DFT results

crystal & space group & method & result \\
\hline
Mg2LiIr3In2 & P-4m2 & PBEsol & cell volume V 127.6 Å³; number of formula units Z 1 \\
Ba$_{2}$TiNbO$_{6}$ & Fm$\bar{3}$m & PBEsol & volume of the unit cell 523.6 Å³; number of formula units Z 4 \\
In$_{3}$AgSn & Cm & PET-OMat-S (machine-learned potential) & conventional cell volume (Z = 2) 256.4 Å³; volume per atom 25.64 Å³ \\
Cd$_{2}$ZnSSe$_{2}$ & I$\bar{4}$m2 & r2SCAN+D3(BJ) & volume of the conventional unit cell (Z = 2) 301.8 Å³; volume per atom 25.15 Å³ \\